{"formula": "Ag5SnSe6", "sg": "C2/m", "xc": "r²SCAN", "intensity reflection coefficient at 450 nm [%]": 24, "intensity reflection coefficient at 550 nm [%]": 26, "intensity reflection coefficient at 633 nm [%]": 41, "intensity reflection coefficient at 650 nm [%]": 45}
{"formula": "hexagonal Y₃Mg₃PtCuAg", "sg": "P-6, No. 174", "xc": "r²SCAN", "intensity reflection coefficient at 450 nm [%]": 54, "intensity reflection coefficient at 550 nm [%]": 59, "intensity reflection coefficient at 633 nm [%]": 64, "intensity reflection coefficient at 650 nm [%]": 63}
{"formula": "monoclinic La₃Ir₂Ga₃", "sg": "C2/m, No. 12", "xc": "r²SCAN", "intensity reflection coefficient at 450 nm [%]": 49, "intensity reflection coefficient at 550 nm [%]": 52, "intensity reflection coefficient at 633 nm [%]": 55, "intensity reflection coefficient at 650 nm [%]": 55}
{"formula": "orthorhombic AgMgIn₂Te₄", "sg": "Fmm2, No. 42", "xc": "r2SCAN+rVV10", "intensity reflection coefficient at 450 nm [%]": 27, "intensity reflection coefficient at 550 nm [%]": 26, "intensity reflection coefficient at 633 nm [%]": 25, "intensity reflection coefficient at 650 nm [%]": 25}
{"formula": "tetragonal LaScPt₂Cu", "sg": "I-4m2, No. 119", "xc": "r²SCAN", "intensity reflection coefficient at 450 nm [%]": 42, "intensity reflection coefficient at 550 nm [%]": 44, "intensity reflection coefficient at 633 nm [%]": 45, "intensity reflection coefficient at 650 nm [%]": 45}
{"formula": "Mg2PdAu", "sg": "P4/mmm", "xc": "r²SCAN", "intensity reflection coefficient at 450 nm [%]": 72, "intensity reflection coefficient at 550 nm [%]": 68, "intensity reflection coefficient at 633 nm [%]": 78, "intensity reflection coefficient at 650 nm [%]": 80}
{"formula": "hexagonal ZrRhSi", "sg": "P-62m, No. 189", "xc": "r²SCAN", "intensity reflection coefficient at 450 nm [%]": 50, "intensity reflection coefficient at 550 nm [%]": 51, "intensity reflection coefficient at 633 nm [%]": 52, "intensity reflection coefficient at 650 nm [%]": 52}
{"formula": "monoclinic Pd₅Cu₂Au₅", "sg": "C2/m, No. 12", "xc": "r²SCAN", "intensity reflection coefficient at 450 nm [%]": 52, "intensity reflection coefficient at 550 nm [%]": 57, "intensity reflection coefficient at 633 nm [%]": 61, "intensity reflection coefficient at 650 nm [%]": 62}